| compound | symmetry | case | theory | remark | result |
|---|---|---|---|---|---|
| Sb2SeSTe | Cc | - | PBEsol | - | frequency of the lowest Γ-point optical mode (negative values denote imaginary frequencies) 44.81 cm⁻¹ |
| AlTeI | C2/m | - | r2SCAN + SOC | - | spin-orbit-induced spin splitting in the valence band 0.00 meV; linear spin-splitting coefficient for holes 0.00 eV Å; conduction band spin-splitting energy 0.00 meV; linear spin-splitting coefficient of the conduction band 0.00 eV Å |
| SrCaCo2In8 | Pmm2 | - | PBEsol | - | computed bandgap 0.00 eV |
| MnCoZn | P3m1 | - | r2SCAN | - | Fermi-level density of states 0.63 per eV per atom |
| baddeleyite (zirconia) | - | zirconium-site boron (BZr) | DD-RSH-CAM | - | (0/1-) level relative to the valence band maximum 1.76 eV; (0/1-) level's depth below the conduction band minimum 4.52 eV |
| BaSrMg2F8 | I-4 | holes | r2SCAN + SOC | The holes are so heavy that they may hop rather than move in bands, which the calculation assumes | thermopower at 300 K for a doping level of 1e+18 cm⁻³ 786 uV/K; thermopower at 300 K for a doping level of 1e+19 cm⁻³ 588 uV/K; thermopower at 300 K for a doping level of 1e+20 cm⁻³ 391 uV/K; thermopower at 300 K for a doping level of 1e+21 cm⁻³ 201 uV/K |
| Co(BF4)F | C2/c | - | r2SCAN+U | - | EFG tensor eigenvalue Vzz for Co 9.32 ×10²¹ V/m²; EFG asymmetry parameter η at the Co site 0.68; absolute value of eQV_zz/h at the cobalt nucleus 94.6 MHz; highest nuclear quadrupole resonance frequency of cobalt 19.3 MHz; EFG tensor eigenvalue Vzz for B 0.033 ×10²¹ V/m²; EFG asymmetry parameter η at the B site 0.22 |
| Lu(SeO3)F | P21/m | electrons | r2SCAN + SOC | - | thermopower at 600 K for a doping level of 1e+18 cm⁻³ -663 uV/K; thermopower at 600 K for a doping level of 1e+19 cm⁻³ -465 uV/K; thermopower at 600 K for a doping level of 1e+20 cm⁻³ -270 uV/K; thermopower at 600 K for a doping level of 1e+21 cm⁻³ -104 uV/K |
| Bi3TeCl7 | P3m1 | - | r2SCAN shifted to the HSE06 gap + SOC | - | long-wavelength limit of the optical refractive index n∞ 2.37; electronic dielectric constant 5.60; optical constant n at 589 nm 2.68; long-wavelength birefringence 0.108; birefringence (λ = 589 nm) 0.241; absorption threshold for vertical transitions at α = 1 μm⁻¹ 2.52 eV |
| IrPt2Cu | Cmmm | - | r2SCAN | - | Ir-5d N(EF) per eV per Ir atom 1.07; Pt-5d N(EF) per eV per Pt atom 0.59; Cu-3d N(EF) per eV per Cu atom 0.24 |
| SnGe2SeTe2 | Cm | uniaxial [010] strain of +0.75% | PBEsol | - | V/N 26.5 Å³ per atom |
| NbNiB | Cmcm | - | r2SCAN | - | ħω_p 3.4 eV; root mean square electron velocity on the Fermi surface 0.35 ×10⁶ m/s; Allen–Dynes logarithmically averaged phonon energy 21 meV; ħω̄_2 29 meV; electron-phonon coupling constant λ times mean square phonon energy 250 meV²; energy below which phonons contribute 50% of the EPC constant λ 21 meV |
| Heusler Cu2MnIn | - | - | r2SCAN | - | rigidity modulus 37 GPa; Young's modulus E 101 GPa |
| GaMoO2 | P2_1/m | - | r2SCAN | - | density 6.88 g/cc; E_hull (compound itself excluded from the hull) 106 meV atom⁻¹; cohesive energy (E_coh) 5.15 eV/atom; electronic DOS g(EF) 0.10 per eV per atom |
| Na2HfAs2 | P-3m1 | - | TPSS | - | V/N 23.2 Å³ per atom |
| Ba2MgB6O12 | R-3 | holes | r2SCAN + SOC | - | peak relaxation-time-normalized power factor at 300 K 16 ×10¹⁰ W/(m K² s); peak relaxation-time-normalized power factor at 600 K 19 ×10¹⁰ W/(m K² s); peak relaxation-time-normalized power factor at 900 K 19 ×10¹⁰ W/(m K² s) |
| ZnSc2S4 | Fd-3m | (100) surface, ending in half a plane of Zn over Sc2S4, from the bulk band edges | HSE06 | - | surface ionization energy 6.51 eV |
| ScCoAl | Pnma | - | r2SCAN | - | Sc-3d N(EF) per eV per Sc atom 0.44; Co-3d N(EF) per eV per Co atom 0.52; Al-3p N(EF) per eV per Al atom 0.31 |
| NaHCl2 | R-3m | - | r2SCAN shifted to the HSE06 gap | - | long-wavelength limit of the optical refractive index n∞ 1.57; electronic dielectric constant 2.46; optical constant n at 589 nm 1.59; long-wavelength birefringence 0.238; birefringence (λ = 589 nm) 0.254; Abbe number 44 |
| NiRhAl2 | R3m | - | r2SCAN+rVV10 | - | density of states within about 0.2 eV of the Fermi energy 0.566 states/eV per atom; average band velocity magnitude at EF 4.172 10⁵ m/s |
| Cu2In2Se3S(110) surface | C2 | Se termination above In, from the bulk band edges | r2SCAN | - | surface electron affinity 4.98 eV |
| InGa7Sn2 | Cmmm | - | r2SCAN | elastically unstable | C44 -1.4 GPa; C55 5.4 GPa; C66 2.3 GPa |
| MoMnPt6 | P4/mmm | - | r2SCAN | - | free-carrier plasma frequency 3.65 eV; root-mean-square Fermi velocity 3.80 ×10⁵ m/s; λ × ρ0 15.3 ×10⁻¹⁶ Ω m²; minimum plasma frequency 2.72 eV; Drude plasma energy (maximum over directions) 4.03 eV; resistivity scaling figure of merit ρλ for the best axis 12.8 ×10⁻¹⁶ Ω m² |
| Tb4Fe3B6(001) surface | C2/m | 2 Tb termination above Fe | r2SCAN | - | WF 3.41 eV |